First-principles data

Formula & Space group & Method & Result \\
\hline
VBaO$_{3}$ & P6$_{3}$/mmc & DFT (r2SCAN) & formation energy from the elements -2.98 eV atom⁻¹ \\
Ag$_{6}$SrF$_{8}$ & R$\bar{3}$ & DFT (r2SCAN) & formation energy from the elements -1.72 eV atom⁻¹ \\
4Hb-tantalum disulfide & P6$_{3}$/mmc & r2SCAN+rVV10 & tantalum 5d density of states at the Fermi energy per eV per tantalum atom 0.87; sulfur 3p density of states at the Fermi energy per eV per sulfur atom 0.14 \\
NiNb$_{2}$ & I4/mcm & optB88-vdW & electronic density of states near the Fermi level (within about 0.2 eV) 1.232 states/eV per atom \\